DFT results

wurtzite AlN [P63mc], Hf on Al's site next to Mg on Al's site by HSE → E_bind for E_F at the VBM (energy cost of separating the pair) 0.17 eV, E_bind for E_F at midgap (energy cost of separating the pair) 0.62 eV, E_bind for E_F at the CBM (energy cost of separating the pair) 0.04 eV, E_bind for neutral pair from neutral constituents (energy cost of separating the pair) 4.88 eV
rhombohedral CdPbF6 [R-3] by vdW-DF-cx (remark: doubtful: it includes the strain energy of another functional's geometry) → ΔH_f -2.03 eV per atom